First-principles data

Ti3Ru in Fm-3m by PBEsol => unit cell volume 241.4 Å³, number of atoms in the cell 16, volume per atom 15.09 Å³
Cs2RbCdF5 in Immm by r²SCAN => unit cell volume (18 atoms) 396.2 Å³
MnSb2Se5 in P-1 by r2SCAN+rVV10 => conventional cell volume 1684 Å³, number of atoms in the cell 64
NiFeP2S2 in P21 by PBE => unit cell volume (Z = 2) 162.6 Å³
Mg3ZnO4 in Pm-3m by PBEsol => volume of the unit cell 75.58 Å³, number of formula units Z 1
RuNi2Ga3 in P4/mmm by HISS => unit-cell volume 73.97 Å³, number of formula units Z 1, volume per atom 12.33 Å³
MgTl2Se4 in P-42m by HSE06 => volume of the unit cell 208.4 Å³, number of formula units Z 1
GaAs (gallium(III) arsenide) by AM05 => volume of the conventional unit cell 186.0 Å³, number of formula units Z 4, volume per atom 23.25 Å³
Ba4CaLa3Te8 in R-3m by r2SCAN+rVV10 => conventional cell volume (hexagonal axes) 1801 Å³, number of formula units Z 3
Ir3Co in I4/mmm by r²SCAN (remark: doubtful) => cell volume 108.5 Å³, number of atoms in the cell 8
Ca3YLu2Rh6 in Cmmm by PET-OMat-S (machine-learned potential) => conventional cell volume 474.7 Å³, number of atoms in the cell 24
TiV3O8 in Immm by r²SCAN => conventional cell volume 238.9 Å³, number of atoms in the cell 24
Co4As9Te3 in R3 by PBE => unit cell volume (hexagonal axes) 940.8 Å³, number of formula units Z 3
Ge3SiO8 in Immm by rigid-ion Morse (force field) => unit cell volume 439.0 Å³, number of formula units Z 4, volume per atom 9.145 Å³
ScGaAlN3 in Imm2 by RPBE => unit cell volume 122.7 Å³, number of formula units Z 2
LiIrGa2 in Fm-3m by PBEsol => volume of the conventional unit cell 219.6 Å³, number of atoms in the cell 16
Fe (iron) in Fm-3m by LDA (remark: doubtful) => volume of the unit cell 38.66 Å³, number of atoms in the cell 4
V2MoCr in Immm by HSE03 => unit-cell volume (Z = 2) 104.3 Å³
Cu5NiAl6 in Cmmm by r²SCAN => cell volume (24 atoms) 303.5 Å³, volume per atom 12.65 Å³
MnO3 (manganese(VI) oxide) in Ama2 by r²SCAN => unit-cell volume 229.3 Å³, number of formula units Z 4
Cs2Cd2SbBi in P4mm by HSE06 => volume of the unit cell (6 atoms) 228.6 Å³, volume per atom 38.11 Å³
NbRuCo2 in P4/mmm by r²SCAN => unit cell volume 50.70 Å³, number of atoms in the cell 4
Y3Rh9Sn3P2 in P-62m by r²SCAN => volume of the unit cell 285.6 Å³, number of atoms in the cell 17
MgCO3 (magnesium carbonate) in Pnma by r2SCAN+rVV10 => unit cell volume 188.6 Å³, number of atoms in the cell 20
Hg6Se5Te in P3m1 by Stillinger-Weber (force field) => unit-cell volume (Z = 1) 348.2 Å³
Ni (nickel) by PBE => unit cell volume 43.50 Å³, number of atoms in the cell 4
LiCo2GaSe4 in I-42m by PBEsol => conventional cell volume (16 atoms) 333.1 Å³
Zr3N4 (zirconium(IV) nitride) in I-43d by PBE => cell volume 452.0 Å³, number of formula units Z 4
Bi6O8Se in R-3 by MACE-MPA-0 (machine-learned potential) => cell volume (hexagonal axes) 866.3 Å³, number of formula units Z 3
WO3 (tungsten(VI) oxide) in Pm-3m by LDA (remark: doubtful) => cell volume (Z = 1) 53.31 Å³
TiCo6Al in Fm-3m by r²SCAN => volume of the unit cell (32 atoms) 368.3 Å³, volume per atom 11.51 Å³
HfZrSe3Te in P3m1 by HSE06+D3(BJ) => volume of the unit cell 148.7 Å³, number of formula units Z 1, volume per atom 24.79 Å³